Calculated properties

Task: estimate the PBEsol result for YInGa₂N₄ in P3m1, #156.
Answer: bulk modulus B 142 GPa

Q: What does r2SCAN+rVV10 give for Ca₈PbBi₅ in I4̄, #82?
A: The bulk modulus B is 36 GPa.

Q: What does r2SCAN give for TbBe₁₃ in Fm3̄c, #226?
A: The bulk modulus B is 114 GPa.

Task: estimate the r2SCAN+rVV10 result for La3Pd3Sb4 in I-43d.
Answer: bulk modulus B 79 GPa